Simulation summary

TaMoC in P4/nmm was studied in r²SCAN, where its resistivity temperature coefficient α at 300 K equals 0.39 % per K, its volume resistivity at 77 K equals 5.0 μΩ-cm, its 8 nm wire resistivity at 300 K along the best of three axes equals 43 μΩ-cm, its 300 K current-weighted mean free path of conduction electrons equals 3.1 nm, its Drude scattering time τ at 300 K equals 4.0 fs and its electronic thermal conductivity κe at 300 K estimated using the Wiedemann-Franz law equals 22 W/m-K.
A S dopant on an O site (S_O) in a sheet of NiO2 (substitution level 1/24) was studied in rev-vdW-DF2 (remark: doubtful), where its ionisation energy equals 7.9 eV.